DFT results

When ZnSiO<sub>3</sub> ilmenite is calculated with DFT-PBEsol (remark: without LO-TO splitting), the highest Γ-point phonon frequency is 769 1/cm.